Na2OsRuF12 [C2, monoclinic] / BLYP (remark: another spin order may be lower) / net moment per formula unit: 6.00 μB
cubic vanadium monoxide / vdW-DF2 (remark: in its own antiferromagnetic order) / total spin moment per formula unit: 0.00 μB